Calculated properties

formula  space group  method  result
BaBeGeO₄  I4̄, No. 82  r2SCAN meta-GGA  density 4.60 g cm⁻³; cohesive energy 5.64 eV per atom
YSiI  P3̄m1, No. 164  r2SCAN+rVV10  density 4.92 g cm⁻³; energy relative to the most stable decomposition products -14 meV/atom; cohesive energy 4.71 eV per atom; DOS at the Fermi level 0.26 per eV per atom
Ca₄LaO₅  I4/m, No. 87  r2SCAN meta-GGA  density 4.33 g cm⁻³; energy relative to the most stable decomposition products 87 meV/atom; cohesive energy 5.75 eV per atom; DOS at the Fermi level 0.20 per eV per atom
CaTl5PbH  P4/nmm  r2SCAN meta-GGA  density 9.77 g cm⁻³; energy relative to the most stable decomposition products 29 meV/atom; cohesive energy 2.40 eV per atom; DOS at the Fermi level 0.30 per eV per atom